Calculated properties

PBEsol predicts that TlPbO(NO2) (C2/m) has a volume of the unit cell (24 atoms) of 430.3 Å³.
r2SCAN gives monoclinic Nb2VS4 (P2_1/m, monoclinic) a cell volume V (14 atoms) of 268.1 Å³.
r2SCAN gives hexagonal Mo4GaGeC2 (P-6m2, hexagonal) a volume of the unit cell of 106.2 Å³, a number of atoms in the cell of 8 and a volume per atom of 13.28 Å³.
PET-OMAD-S+D3(BJ) (machine-learned potential) predicts that Mg2SSe (I-42d) has a unit cell volume of 376.1 Å³ and a number of atoms in the cell of 16.
SevenNet-l3i5 (machine-learned potential) gives orthorhombic KBiNb2O6 (Amm2, orthorhombic) a volume of the conventional unit cell (Z = 2) of 275.7 Å³.
HSE06 gives SiGe (P-6m2) a volume of the conventional unit cell of 85.29 Å³, a number of atoms in the cell of 4 and a volume per atom of 21.32 Å³.
vdW-DF3-opt2 gives tetragonal MgHg2S2Se (I4mm, tetragonal) a cell volume V of 255.4 Å³ and a number of atoms in the cell of 12.
r2SCAN gives hexagonal ScAuSi (P-6m2, hexagonal) a unit cell volume of 106.3 Å³ and a number of atoms in the cell of 6.
r2SCAN predicts that tetragonal CaBe2Al2N4 (P4/m, tetragonal) has a volume of the conventional unit cell of 173.2 Å³ and a number of formula units Z of 2.
Stillinger-Weber (force field) gives tetragonal Cd3SeTe2 (P-4m2, tetragonal) a volume of the unit cell of 381.5 Å³ and a number of atoms in the cell of 12.
r2SCAN predicts that hexagonal Na2O2 (P-62m, hexagonal) has a unit cell volume (Z = 3) of 145.6 Å³.
r2SCAN gives Ca2Ge (Pnma) a unit cell volume (12 atoms) of 333.2 Å³.
HSEsol predicts that tetragonal Co5PtNi2 (I4/mmm, tetragonal) has a volume of the conventional unit cell of 186.8 Å³ and a number of formula units Z of 2.
GFN1-xTB (tight binding) gives rhombohedral SnCSi6 (R3m, rhombohedral) a cell volume V (hexagonal axes, Z = 3) of 474.3 Å³.
PET-OMAD-S (machine-learned potential) predicts that HgZnSn2Sb4 (I-4) has a volume of the unit cell (16 atoms) of 519.7 Å³ and a volume per atom of 32.48 Å³.
r2SCAN predicts that Ba2OsN2 (I4/mmm) has a cell volume V of 228.9 Å³ and a number of formula units Z of 2.
PBEsol gives rhombohedral Lu2BiSbO6 (R3, rhombohedral) a volume of the unit cell (hexagonal axes, 30 atoms) of 460.1 Å³.
r2SCAN predicts that PbPtSe (P213) has a volume of the unit cell of 266.2 Å³ and a number of formula units Z of 4.
PET-OMat-S (machine-learned potential) predicts that AgAlS2 (Pna21) has a volume of the unit cell of 347.4 Å³ and a number of formula units Z of 4.
HSE06 gives Magnéli phase V3O5 (P2/c, monoclinic) a unit-cell volume (Z = 4) of 327.0 Å³ and a volume per atom of 10.22 Å³.
PBEsol predicts that cubic BaCaZnCd (F-43m, cubic) has a cell volume of 476.3 Å³ and a number of formula units Z of 4.
PBEsol gives orthorhombic MgNiIn (Fddd, orthorhombic) a volume of the conventional unit cell of 813.6 Å³ and a number of formula units Z of 16.
MACE-MPA-0 (machine-learned potential) gives tetragonal NbIr2Al5 (I4/mmm, tetragonal) a unit cell volume (Z = 2) of 240.5 Å³ and a volume per atom of 15.03 Å³.
r2SCAN predicts that Mg17CuAl11 (Cm) has a conventional cell volume (Z = 2) of 1125 Å³ and a volume per atom of 19.39 Å³.
r2SCAN predicts that rhombohedral SrCaNI (R-3m, rhombohedral) has a unit cell volume (hexagonal axes, Z = 6) of 596.2 Å³.
r2SCANh predicts that trigonal KLiSiF6 (P312, trigonal) has a unit cell volume of 121.0 Å³ and a number of formula units Z of 1.
r2SCAN+rVV10 gives trigonal BaPt2O6 (P-31m, trigonal) a volume of the unit cell of 136.1 Å³ and a number of formula units Z of 1.
N12-SX predicts that trigonal CsRbTeSe (P3m1, trigonal) has a unit-cell volume of 188.5 Å³ and a number of formula units Z of 1.
PBE gives monoclinic GdGa2AlO6 (Cm, monoclinic) a volume of the conventional unit cell (Z = 2) of 242.2 Å³.
PBEsol gives Ti4Si3GeTe4 (I-42m) a volume of the unit cell of 445.6 Å³, a number of formula units Z of 2 and a volume per atom of 18.57 Å³.
r2SCAN predicts that B2 AuZn (Pm-3m, cubic) has a unit cell volume (2 atoms) of 31.50 Å³ and a volume per atom of 15.75 Å³.
r2SCAN gives cubic MgHfPd2 (Fm-3m, cubic) a cell volume of 271.7 Å³ and a number of atoms in the cell of 16.